First-principles data

At the r2SCAN+rVV10 level, In3O4 [Fd-3m, no. 227] shows a contrast of the reflectance between polarisations at 555 nm of 0 points.